crystal & space group & system & method & result \\
\hline
GeC & R-3m & (0001) plane strained biaxially by -1.2% & PBE+D3(BJ) & strain energy 5.101 meV per atom; mean in-plane stress σ_∥ (positive = tensile) -5.500 GPa \\
ordered Mg0.5Cd0.5S & P3m1 & +3% strain along the [0001] axis, no transverse cell relaxation & RPBE & strain energy 5.493 meV per atom; longitudinal stress in uniaxial tension (+) or compression (−) 2.285 GPa \\
B2NP & P-4m2 & -0.5% axial strain in the [001] direction & r²SCAN & strain energy 0.361 meV per atom; longitudinal stress in uniaxial tension (+) or compression (−) -2.377 GPa \\
AuIn2 & Fm-3m & (111) plane strained biaxially by +1% & PET-MAD-S 1.6 (machine-learned potential) & strain energy 1.028 meV per atom; mean in-plane stress σ_∥ (positive = tensile) 0.731 GPa \\
epsilon-TiH2 & I4/mmm & +3.38% shear strain between [001] and [110] & PET-OMAD-S (machine-learned potential) & strain energy 0.690 meV per atom; tangential stress 0.950 GPa \\
InBN2 & P-4m2 & (001) plane strained biaxially by -0.5% & PET-OMAD-S (machine-learned potential) & strain energy 0.568 meV per atom; mean in-plane stress σ_∥ (positive = tensile) -1.846 GPa \\
RbN3 & P4/mmm & +3% biaxial (100) strain at constant perpendicular cell length & r²SCAN & strain energy 5.502 meV per atom; mean in-plane stress σ_∥ (positive = tensile) 1.702 GPa \\
cubic KTaO3 & - & (001) plane strained biaxially by -1.2% & GGA-PBE & strain energy 5.806 meV per atom; mean in-plane stress σ_∥ (positive = tensile) -6.133 GPa \\
Ge2Si & I41/amd & +3% biaxial strain in the (001) plane, other dimensions held & GGA-PBEsol & strain energy 20.67 meV per atom; mean in-plane stress σ_∥ (positive = tensile) 4.725 GPa \\
Na2HCl & R-3m & +3% biaxial (0001) strain at constant perpendicular cell length & GGA-PBEsol & strain energy 5.124 meV per atom; mean in-plane stress σ_∥ (positive = tensile) 1.499 GPa \\
AlB2-type TaB2 & - & +1.8% [1-100]/[0001] shear strain & MACE-MPA-0 (machine-learned potential) & strain energy 2.683 meV per atom; tangential stress 5.174 GPa \\
1T-HfSe2 & - & (0001) plane strained biaxially by +3% & PBE+rVV10L & strain energy 17.90 meV per atom; mean in-plane stress σ_∥ (positive = tensile) 3.585 GPa \\
Pb2SnSSe2 & Immm & +1.5% strain along the [100] axis, no transverse cell relaxation & PET-OMat-S (machine-learned potential) & strain energy 1.541 meV per atom; longitudinal stress in uniaxial tension (+) or compression (−) 1.147 GPa \\
Co2Ag3Cu11 & P3m1 & -2.4% axial strain in the [0001] direction & EAM (force field) & strain energy 3.960 meV per atom; longitudinal stress in uniaxial tension (+) or compression (−) -4.032 GPa \\
wurtzite BP & P63mc & +3% uniaxial strain along [0001] & PET-OMat-S (machine-learned potential) & strain energy 13.31 meV per atom; longitudinal stress in uniaxial tension (+) or compression (−) 11.69 GPa \\
cooperite (PtS) & - & (001) plane strained biaxially by -3% & PET-OMat-S (machine-learned potential) & strain energy 14.52 meV per atom; mean in-plane stress σ_∥ (positive = tensile) -4.292 GPa \\
Ti3VC2N2 & Cm & -3.6% biaxial strain in the (001) plane & PET-MAD-S 1.6 (machine-learned potential) & strain energy 47.11 meV per atom; mean in-plane stress σ_∥ (positive = tensile) -23.04 GPa \\
InAl2BN4 & P-42m & +2% uniaxial strain along [001], other dimensions held & PET-MAD-S 1.6 (machine-learned potential) & strain energy 4.051 meV per atom; longitudinal stress in uniaxial tension (+) or compression (−) 6.322 GPa \\
rhombohedral KNbO3 & R3m & -1.5% biaxial strain in the (0001) plane & GGA-PBE & strain energy 5.113 meV per atom; mean in-plane stress σ_∥ (positive = tensile) -4.328 GPa \\
CdTe & - & (001) plane strained biaxially by +0.5% & PET-MAD-S 1.6+D3(BJ) (machine-learned potential) & strain energy 0.133 meV per atom; mean in-plane stress σ_∥ (positive = tensile) 0.130 GPa \\
Cs2AgSbBr6 double perovskite & - & -3% biaxial (001) strain at constant perpendicular cell length & GGA-PBEsol & strain energy 14.76 meV per atom; mean in-plane stress σ_∥ (positive = tensile) -2.503 GPa \\
MnCoNi2 & Pmmm & -1% axial strain in the [100] direction & MEAM (force field) & strain energy 0.757 meV per atom; longitudinal stress in uniaxial tension (+) or compression (−) -2.176 GPa \\
HfSiC2 & P3m1 & +3% strain along the [1-100] axis, no transverse cell relaxation & rSCAN & strain energy 10.17 meV per atom; longitudinal stress in uniaxial tension (+) or compression (−) 8.271 GPa \\
graphite (C) & P6_3/mmc & (0001) plane strained biaxially by +1.2% & LDA & strain energy 9.731 meV per atom; mean in-plane stress σ_∥ (positive = tensile) 14.77 GPa \\